crystal & symmetry & method & largest site-resolved magnetic moment [Bohr magnetons] & μ_0M_s [T] & Fermi-level spin polarization magnitude [%] & min(E_non-FM) − EFM [meV per magnetic atom] \\
\hline
TiCrAs & P4/nmm, no. 129 & DFT-r2SCAN & 2.66 & 0.00 & 0.0 & -329 \\